Computed values

We ran r²SCAN+rVV10 on Co2IrMo4Rh (#129) ((2,2) superlattice) and found that its density of states within about 0.4 eV of the Fermi level is 0.634 states/eV per atom.

When Ag4Ni (#71) is calculated with r²SCAN, the density is 10.26 g/cm³, the mean distance to the nearest neighbour is 2.750 Å, the lattice constant a is 2.861 Å, the lattice constant b is 3.845 Å, the lattice constant c is 14.42 Å and the mean distance from the Ni site to its 12 nearest neighbours is 2.779 Å.

We ran r²SCAN on Al3C3W4Zr2 (#15) and found that its mean Bader charge (Zr) is 1.58 e, its mean Bader charge (W) is -0.11 e, its mean Bader charge (Al) is 0.81 e and its mean Bader charge (C) is -1.72 e.

We ran r²SCAN with HSE06 band edges on manganese at the germanium position (Mn_{Ge}) in CdGeN2 (#122) (assuming phase equilibrium with the bulk decomposition products) and found that its formation energy with Fermi level at valence band top (charge 0) is 1.63 eV and its formation energy with Fermi level at valence band top (charge -1) is 4.06 eV.